Simulation summary

Zr-Ru-Ga compound Zr3Ru4Ga [P4/mmm, No. 123] by r2SCAN -> absorptive part of the interband relative permittivity at 3 eV 23, absorptive part of the interband relative permittivity at 5 eV 15
Ti-Rh-Ir compound TiRhIr6 [Fm-3m, No. 225] by r2SCAN -> absorptive part of the interband relative permittivity at 3 eV 23, absorptive part of the interband relative permittivity at 5 eV 8.1
platinum boride Pt3B2 [R-3c, No. 167] by r2SCAN -> absorptive part of the interband relative permittivity at 0.5 eV 4.4, absorptive part of the interband relative permittivity at 0.75 eV 22, absorptive part of the interband relative permittivity at 1 eV 22, absorptive part of the interband relative permittivity at 1.25 eV 17, absorptive part of the interband relative permittivity at 1.5 eV 19, absorptive part of the interband relative permittivity at 2 eV 18
yttrium gallium silicide Y2GaSi2 [C2/m, No. 12] by r2SCAN -> absorptive part of the interband relative permittivity at 3 eV 15, absorptive part of the interband relative permittivity at 5 eV 9.4